Calculated properties

We ran r2SCAN on NbPdZn2 [Fm-3m] (wavelength: 633, thickness: 10) and found that its mean absorption of a small sphere in water from 700 to 1350 nm is 4.7 μm² per μm³ and its mean ε2 of the transitions between bands from 800 to 2500 nm is 17.1.
When beta1-NiZn is calculated with r2SCAN, the mean absorption of a small sphere in water from 700 to 1350 nm is 5.2 μm² per μm³ and the mean absorption of a small sphere in water from 400 to 700 nm is 25.7 μm² per μm³.
We ran r2SCAN on hexagonal Li2PtSi [P6_3/mmc, No. 194] and found that its mean absorption of a small sphere in water from 700 to 1350 nm is 12.4 μm² per μm³ and its mean absorption of a small sphere in water from 400 to 700 nm is 22.3 μm² per μm³.
We ran r2SCAN on TiFe [Pm-3m] and found that its mean absorption of a small sphere in water from 700 to 1350 nm is 2.4 μm² per μm³ and its mean absorption of a small sphere in water from 400 to 700 nm is 6.3 μm² per μm³.